Calculated properties

SnIn2CdP4 [I-4], temperature: 300
functional: Boltzmann equation in r²SCAN+rVV10
r²SCAN+rVV10 κl,avg at room temperature: 25.2 W/(m·K)
lowest principal lattice thermal conductivity at room temperature from the phonon Boltzmann equation with r2SCAN force constants: 23.93 W/(m·K)
ratio of maximum to minimum directional lattice thermal conductivity at room temperature from the Boltzmann transport equation with the r2SCAN functional: 1.08
r2SCAN Boltzmann-equation mean phonon linewidth relative to frequency at room temperature: 0.34 %
relative coherence contribution to the lattice thermal conductivity at room temperature (BTE, r2SCAN): 0.38 %